Task: estimate the DFT (PBEsol) result for BAlP2 [R3m].
Answer: density 2.615 g/cm³, mean distance to the nearest neighbour 2.076 Å, lattice constant a 3.505 Å, lattice constant c 17.86 Å and mean distance from the B site to its 4 nearest neighbours 2.075 Å

Task: estimate the r2SCAN+rVV10 result for KGaS$_{2}$ [I-42d, No. 122].
Answer: density 2.93 g/cm³ and cohesive energy 3.71 eV/atom

Task: estimate the r2SCAN meta-GGA result for Li2LuYO4 [P4/mmm].
Answer: density 6.66 g/cm³, energy above competing phases 253 meV/atom and cohesive energy 5.80 eV/atom

Task: estimate the r2SCAN+rVV10 result for SiTe [Cmc2$_{1}$, No. 36].
Answer: density 4.51 g/cm³ and cohesive energy 3.68 eV/atom

Q: What does r2SCAN+rVV10 give for KAuSn$_{2}$ [I-42m, No. 121]?
A: The density is 5.42 g/cm³, the energy above competing phases is 88 meV/atom and the cohesive energy is 3.11 eV/atom.

Q: What does r2SCAN meta-GGA give for GdGaMoO$_{6}$ [P2$_{1}$, No. 4]?
A: The density is 6.37 g/cm³ and the cohesive energy is 5.86 eV/atom.

Q: What does r2SCAN meta-GGA give for UReB$_{3}$ [P6$_{3}$/mmc, No. 194]?
A: The density is 13.38 g/cm³, the energy above competing phases is -40 meV/atom, the cohesive energy is 6.89 eV/atom and the states at Fermi level is 0.48 per eV per atom.

Q: What does r2SCAN+U give for Mo$_{2}$O$_{3}$(PO$_{4}$)$_{2}$ [P-1, No. 2]?
A: The density is 3.72 g/cm³ and the energy above competing phases is 10 meV/atom.

Q: What does r2SCAN meta-GGA give for RhPSe [Pmn2$_{1}$, No. 31]?
A: The density is 6.94 g/cm³, the energy above competing phases is 45 meV/atom and the cohesive energy is 4.50 eV/atom.
Experimentally, RhPSe (pyrite type, P213) has a density of 7.26 g/cm³ (298 K, ordered, X-ray density).

Q: What does r2SCAN meta-GGA give for VCrGeC [P6$_{3}$mc, No. 186]?
A: The density is 6.56 g/cm³, the energy above competing phases is 26 meV/atom, the cohesive energy is 5.20 eV/atom and the states at Fermi level is 0.53 per eV per atom.

Task: estimate the r2SCAN meta-GGA result for KHg$_{2}$ [I4/mmm, No. 139] (spin-paired calculation).
Answer: density 7.84 g/cm³, cohesive energy 0.84 eV/atom and states at Fermi level 0.53 per eV per atom
When KHg2 (α, KHg2 type, orthorhombic, Imma) is measured, the density is 7.95 g/cm³.

Q: What does r2SCAN meta-GGA give for YZrAs2 [R-3m]?
A: The density is 6.16 g/cm³, the energy above competing phases is 26 meV/atom, the cohesive energy is 5.44 eV/atom and the states at Fermi level is 0.44 per eV per atom.